First-principles data

BaRhZn₂ (space group R3m); r2SCAN; bulk modulus 57 GPa
rock-salt BaTe (space group Fm-3m); r2SCAN+rVV10; C11 79.5 GPa; C12 8.9 GPa; C44 11.8 GPa